DFT results

Formula, Symmetry, Functional, Result
monoclinic Pb4Sn4Se2Te3S3, C2/m, r2SCAN+rVV10, cell volume V 919.3 Å³; number of formula units Z 2; volume per atom 28.73 Å³
M-YTaO4, C2/c, r2SCAN+SOC, cell volume V 294.1 Å³; number of atoms in the cell 24
tetragonal AgIO4, I4_1/a, PBEsol, cell volume V (Z = 4) 325.1 Å³; volume per atom 13.55 Å³
FeIr4Al3, P4/mmm, HSE06, cell volume V 107.2 Å³; number of atoms in the cell 8; volume per atom 13.40 Å³
ThU3S4, Pm-3m, r2SCAN, cell volume V 180.6 Å³; number of atoms in the cell 8; volume per atom 22.58 Å³
TaLi5Zn4, P4/mmm, PBEsol, cell volume V 148.8 Å³; number of atoms in the cell 10
tetragonal PbWO4, I4_1/amd, r2SCAN, cell volume V (Z = 4) 416.2 Å³
monoclinic Cu2Zn3HgB2Se8, C2, PBEsol, cell volume V 636.8 Å³; number of formula units Z 2
tetragonal Ti4Si3Pd, P4/mmm, vdW-DF3-opt1, cell volume V 115.1 Å³; number of formula units Z 1
HfCd, P4/nmm, vdW-DF2, cell volume V (4 atoms) 94.58 Å³; volume per atom 23.64 Å³
PtSbSe, P213, LDA, cell volume V (Z = 4) 248.8 Å³
orthorhombic NaIn(TeO3)2, Pbca, PBEsol, cell volume V (80 atoms) 1186 Å³
orthorhombic TmPd2Si, Pnma, r2SCAN, cell volume V 272.6 Å³; number of atoms in the cell 16
trigonal Li3Ga2N3, P3m1, HSE06, cell volume V (Z = 1) 79.28 Å³
trigonal KBa2NH2, P-3m1, r2SCAN+rVV10, cell volume V (6 atoms) 138.9 Å³; volume per atom 23.15 Å³
trigonal Pb2Bi, P-3m1, r2SCAN, cell volume V (3 atoms) 93.90 Å³